Computed values

compound	symmetry	method	result
In2PdNi	Pmm2	GAM	cell volume V (12 atoms) 207.5 Å³
KAsF6	R-3	r²SCAN+rVV10	cell volume V (hexagonal axes, Z = 9) 1244 Å³
MnAgOSe	P4/nmm	r2SCAN meta-GGA	cell volume V (Z = 2) 151.4 Å³
CsIrF6	R-3m	DFT (PBEsol)	cell volume V (hexagonal axes) 439.2 Å³; number of formula units Z 3
TiHfCN	R3m	DFT-LDA	cell volume V (hexagonal axes) 126.4 Å³; number of atoms in the cell 12
V12Ge3As	Fm-3	r2SCAN meta-GGA	cell volume V 848.4 Å³; number of formula units Z 4
Ag3AlTe3	P21/c	r²SCAN+rVV10	cell volume V 802.5 Å³; number of atoms in the cell 28
VCoO4	R-3	r²SCAN+U	cell volume V (hexagonal axes) 433.1 Å³; number of formula units Z 6
Be3H4F2	C2	HSE06 hybrid DFT	cell volume V (Z = 2) 165.6 Å³
Y2Bi4S9	P-3c1	r²SCAN+rVV10	cell volume V 793.5 Å³; number of formula units Z 2; volume per atom 26.45 Å³
Ru4YSi6	I-42m	r2SCAN meta-GGA	cell volume V 353.6 Å³; number of atoms in the cell 22; volume per atom 16.07 Å³
Nb5Si3	P63/mcm	r2SCAN meta-GGA	cell volume V 259.7 Å³; number of formula units Z 2; volume per atom 16.23 Å³
WMnPd14	P4/mmm	r2SCAN meta-GGA	cell volume V (Z = 1) 238.1 Å³
θ-CuGa2	P4/mmm	PET-MAD-S 1.6 (machine-learned potential)	cell volume V 45.53 Å³; number of formula units Z 1
Zn2NaGe2	I4/mmm	r2SCAN meta-GGA	cell volume V (Z = 2) 188.2 Å³
PbRh5	Cmmm	r2SCAN meta-GGA	cell volume V (12 atoms) 182.1 Å³; volume per atom 15.17 Å³
NaSbF4	Cmm2	r2SCAN meta-GGA	cell volume V (12 atoms) 203.8 Å³
MnZrGe	P-62m	r2SCAN meta-GGA	cell volume V 154.5 Å³; number of atoms in the cell 9; volume per atom 17.17 Å³
Pt7YO15F	R3	B3LYP	cell volume V (hexagonal axes) 769.7 Å³; number of formula units Z 3
2H-CoBaO3	P63/mmc	PET-OMat-S (machine-learned potential)	cell volume V (10 atoms) 136.2 Å³; volume per atom 13.62 Å³
MgBaTeSe	Pm	r²SCAN+D4	cell volume V (8 atoms) 248.4 Å³; volume per atom 31.04 Å³
LiGdSe2	R-3m	r²SCAN+rVV10	cell volume V (hexagonal axes) 279.6 Å³; number of formula units Z 3; volume per atom 23.30 Å³
Na2FrP	Pmmn	r²SCAN+rVV10	cell volume V 255.4 Å³; number of atoms in the cell 8
Lu4S5	I4/m	DFT (PBEsol)	cell volume V (Z = 2) 370.6 Å³
ZrHfSrBaO6	P4/nmm	SevenNet-0 (machine-learned potential)	cell volume V 296.3 Å³; number of formula units Z 2
NbTe	P-6m2	r²SCAN+rVV10	cell volume V (Z = 1) 42.88 Å³
PdY2Se	Cmcm	r2SCAN meta-GGA	cell volume V (16 atoms) 374.1 Å³; volume per atom 23.38 Å³
Sn2TeO7	C2221	r²SCAN+rVV10	cell volume V (40 atoms) 463.2 Å³
Ga4PAs2Sb	P-4m2	DFT (PBEsol)	cell volume V 186.9 Å³; number of formula units Z 1
Pd2BaPSb	Cm	DFT (PBEsol)	cell volume V 225.5 Å³; number of formula units Z 2; volume per atom 22.55 Å³
Ba4Hf3S10	I4/mmm	r2SCAN meta-GGA	cell volume V (Z = 2) 879.6 Å³
Ge5Se4Te	Immm	rev-vdW-DF2	cell volume V 482.2 Å³; number of formula units Z 2